Computed values

crystal	space group	method	result
lanthanum iridium gold germanide (La2Ir4AuGe3)	P-4m2	r2SCAN meta-GGA	single-crystal elastic constant C11 205 GPa; single-crystal elastic constant C12 129 GPa; single-crystal elastic constant C13 138 GPa; single-crystal elastic constant C33 222 GPa; single-crystal elastic constant C44 40.6 GPa; single-crystal elastic constant C66 54.6 GPa
SrCaBi4 intermetallic	Pm	r2SCAN+rVV10	single-crystal elastic constant C46 0.2 GPa